Calculated properties

Compound & Symmetry & Case & Method & Remark & Result \\
\hline
zinc-blende SiGe & - & phosphorus–vacancy defect pair ($\mathrm{P_{Si}}$–$\mathrm{Va_{Si}}$), an ordered alloy & HSE06 & P_Si–v_Si can rearrange into a lower defect; P_Si(+1) can rearrange into a lower defect & binding energy (positive if they attract) (P_Si(+1) + v_Si(-1) → P_Si–v_Si(0)) 0.44 eV \\
Na$_{6}$Fr$_{2}$Te$_{3}$Se & #42 & - & SCAN & - & hole mass (harmonic mean over directions) 1.466 m_e \\
amorphous tantalum gallium titanium oxide (Ta$_{0.38}$Ga$_{0.37}$Ti$_{0.25}$O$_{2.005}$) & - & - & r2SCAN+rVV10 & a learned potential made the glass & Cahill-Pohl minimum thermal conductivity at 300 K 0.87 W/(m K); Cahill-Pohl minimum thermal conductivity at high temperature 0.95 W/(m K); longitudinal speed of sound 4.55 km/s; transverse speed of sound 2.43 km/s \\
Zr$_{2}$CO & #141 & - & r2SCAN with the coupling to phonons & - & Sommerfeld coefficient γ in r2SCAN 4.82 mJ/(mol K²) \\
monoclinic Cr$_2$Na$_3$Se$_6$U & C2/m & - & r2SCAN & - & states at the Fermi level 0.087 per eV per atom \\
BaY$_{2}$PtO$_{5}$ (barium yttrium platinum oxide) & #127 & at 600 K & r2SCAN & - & frequency below which heat is carried (50%) 75 cm-1; frequency below which heat is carried (90%) 440 cm-1 \\
BeSnSb$_{2}$ (beryllium tin antimonide) & #122 & (101) surface, Sn termination above Sb, from the bulk band edges & HSE06 & - & surface electron affinity 4.0 eV \\
Zr$_{5}$In$_{4}$Ga intermetallic & #123 & - & r2SCAN & - & interband ε2 (3 eV) 16; interband ε2 (5 eV) 13 \\